First-principles data

1. delta′-NbN (P63/mmc), -1.6% uniaxial strain along [0001]: HSE12 DOS near E$_{F}$ (about ±0.2 eV) 0.115 states/eV per atom, strain energy E$_{s}$ 5.755 meV/atom, uniaxial stress (tension positive) -11.01 GPa